cubic CsCdCl3 [Pm-3m] (+4.5% biaxial strain in the (001) plane, other dimensions held) was studied in BLYP, where its energy relative to the unstrained structure equals 22.28 meV atom⁻¹ and its average in-plane stress (tensile positive) equals 2.196 GPa.
Within PBEsol, wurtzite cadmium(II) selenide (-1.5% (0001) biaxial strain) is found to have an energy relative to the unstrained structure of 3.604 meV atom⁻¹ and an average in-plane stress (tensile positive) of -1.299 GPa.